First-principles data

Pt3Bi2Se2 (space group C2/m) was studied in DFT-r2SCAN, where its total spin moment equals 0.00 μB/formula unit.
Mo7N13 (space group R3m) was studied in r2SCAN+rVV10, where its total spin moment equals 0.00 μB/formula unit.
Within DFT-PBEsol, Cu2Be (space group I4/mmm) is found to have a total spin moment of 0.00 μB/formula unit.
Li4PdPt2O8 (space group C2/m) was studied in DFT-r2SCAN, where its total spin moment equals 0.00 μB/formula unit.
LaCu2O4 (space group C2/c) was studied in r2SCAN+U (remark: the magnetic order is undecided), where its total spin moment equals 1.00 μB/formula unit.
Within DFT-r2SCAN, alpha-copper gallium oxide is found to have a total spin moment of 0.00 μB/formula unit.
BiSbO2S (space group P21) was studied in DFT-r2SCAN, where its total spin moment equals 0.00 μB/formula unit.
Within DFT-r2SCAN, Bi2Cu5B4O14 (space group P-1) is found to have a total spin moment of 1.0 μB/formula unit.
Mn5O8(OH)2 (space group Cm) was studied in PBE+U, where its total spin moment equals 17.0 μB/formula unit.
MnPd2Co (space group I4/mmm) was studied in DFT-r2SCAN (remark: another spin order may be lower), where its total spin moment equals 6.67 μB/formula unit.
Within r2SCAN+rVV10, Hf8ON2 (space group C2/m) is found to have a total spin moment of 0.00 μB/formula unit.
Within r2SCAN+D4, hydrogen silsesquioxane (space group R-3m) is found to have a total spin moment of 0.00 μB/formula unit.
Within DFT-r2SCAN, Fe9Ge (space group C2/m) is found to have a total spin moment of 22.86 μB/formula unit.
Ca3Ga3Al2 (space group Cmcm) was studied in DFT-r2SCAN, where its total spin moment equals 0.00 μB/formula unit.
TiTaC2 (space group I41/amd) was studied in DFT-r2SCAN, where its total spin moment equals 0.00 μB/formula unit.
Within r2SCAN+rVV10, MgHgCd2S4 (space group Pmn21) is found to have a total spin moment of 0.00 μB/formula unit.
Zr4N3 (space group I4/mmm) was studied in DFT-r2SCAN, where its total spin moment equals 0.00 μB/formula unit.
Within r2SCAN+rVV10, KYSe2 (space group R-3m) is found to have a total spin moment of 0.00 μB/formula unit.
Li5CuSe3 (space group P3m1) was studied in DFT-HSE06, where its total spin moment equals 0.00 μB/formula unit.
bismuth sulfate (space group C2/c) was studied in DFT-r2SCAN, where its total spin moment equals 0.00 μB/formula unit.
Within DFT-r2SCAN, iron palladium (space group R-3m) is found to have a total spin moment of 3.40 μB/formula unit.
NaEuAsS4 (space group Ama2) was studied in DFT-PBE, where its total spin moment equals 0.00 μB/formula unit.
RbMnScTe3 (space group Cmcm) was studied in r2SCAN+rVV10, where its total spin moment equals 0.00 μB/formula unit.
KBaYWO6 (space group F-43m) was studied in DFT-r2SCAN, where its total spin moment equals 0.00 μB/formula unit.
Within vdW-DF2, Sr3MnO (space group Pm-3m) (remark: another spin order may be lower) is found to have a total spin moment of 3.95 μB/formula unit.
Within r2SCAN+U, Sr16Mn7RhMo8O48 (space group P1) (remark: the magnetic order is undecided) is found to have a total spin moment of 0.00 μB/formula unit.
3R-tungsten disulfide was studied in r2SCAN+rVV10, where its total spin moment equals 0.00 μB/formula unit.
Within DFT-r2SCAN, MgAg7 (space group Fm-3m) is found to have a total spin moment of 0.00 μB/formula unit.
Within DFT-PBEsol, Tm2Te (space group P63/mmc) (remark: 4f moments left out; the magnetic order is undecided) is found to have a total spin moment of 0.97 μB/formula unit.
half-Heusler NiMnSb (space group F-43m) was studied in DFT-r2SCAN, where its total spin moment equals 4.02 μB/formula unit.
MoNiB2 (space group Pnma) was studied in DFT-r2SCAN, where its total spin moment equals 0.00 μB/formula unit.
CoRhPt (space group I4mm) was studied in DFT-r2SCAN, where its total spin moment equals 3.5 μB/formula unit.